Simulation summary

Formula  Symmetry  Functional  Result
trigonal Hg2Zn2Se3Te  P3m1, trigonal  LDA  unit cell volume 207.7 Å³; number of formula units Z 1
orthorhombic TiP2  Pnma, orthorhombic  r²SCAN  unit cell volume 170.5 Å³; number of formula units Z 4; volume per atom 14.21 Å³
monoclinic NbTaBaO6  P2/m, monoclinic  r²SCAN  unit cell volume (Z = 2) 249.7 Å³
orthorhombic Mn2CrSi6  C222, orthorhombic  PBE  unit cell volume 425.5 Å³; number of formula units Z 4
PdAu4  Immm  PET-OMAD-S (machine-learned potential)  unit cell volume 164.0 Å³; number of atoms in the cell 10
orthorhombic Mg2HgSnS3Te  Imm2, orthorhombic  PET-OMat-S (machine-learned potential)  unit cell volume 772.8 Å³; number of formula units Z 4; volume per atom 24.15 Å³
monoclinic Ga6InAlP2As6  Cm, monoclinic  GFN1-xTB (tight binding)  unit cell volume 750.1 Å³; number of formula units Z 2
tetragonal Ti2ZrCa3O9  P4/mmm, tetragonal  PBEsol  unit cell volume 183.6 Å³; number of formula units Z 1
YCu4Ag  F-43m  PET-OMat-S (machine-learned potential)  unit cell volume (24 atoms) 364.0 Å³
AuCu3Sn4  C2/m  CHGNet 0.3.0 (machine-learned potential)  unit cell volume 326.8 Å³; number of formula units Z 2; volume per atom 20.43 Å³
tetragonal AlBF4  I-42m, tetragonal  PET-MAD-S 1.6 (machine-learned potential)  unit cell volume (12 atoms) 171.6 Å³
Ag2PSe4  I-42m  r²SCAN  unit cell volume 383.7 Å³; number of formula units Z 2
PtPdSi2  Pmn21  PBEsol  unit cell volume (8 atoms) 117.8 Å³
tetragonal PdTa2  I4/mcm, tetragonal  EAM (force field)  unit cell volume 215.7 Å³; number of atoms in the cell 12
tetragonal Ta2La3N3O4  I-4m2, tetragonal  r²SCAN  unit cell volume 339.3 Å³; number of atoms in the cell 24
forsterite (Mg2SiO4)  Pnma  PBE  unit cell volume 299.9 Å³; number of formula units Z 4
Th2OsSi3  Fmmm  r²SCAN  unit cell volume (Z = 8) 995.0 Å³
tetragonal Ni2La  I4_1/amd, tetragonal  PBE  unit cell volume (Z = 4) 232.7 Å³
hexagonal PdSe  P6_3/mmc, hexagonal  r2SCAN+rVV10  unit cell volume (Z = 2) 72.60 Å³
tetragonal Pb2Sn6TeSe7  I4/mmm, tetragonal  r²SCAN  unit cell volume 916.2 Å³; number of atoms in the cell 32
monoclinic V2Bi3ScO9  C2/m, monoclinic  MACE-MPA-0 (machine-learned potential)  unit cell volume 401.9 Å³; number of atoms in the cell 30; volume per atom 13.40 Å³
rhombohedral AlYO3  R-3c, rhombohedral  MACE-MPA-0 (machine-learned potential)  unit cell volume (hexagonal axes, Z = 6) 311.3 Å³; volume per atom 10.38 Å³
TiNbV2N4  P3m1  PBEsol  unit cell volume 86.18 Å³; number of formula units Z 1
trigonal Ru16MnCa7O48  P-31m, trigonal  r²SCAN  unit cell volume (72 atoms) 895.7 Å³; volume per atom 12.44 Å³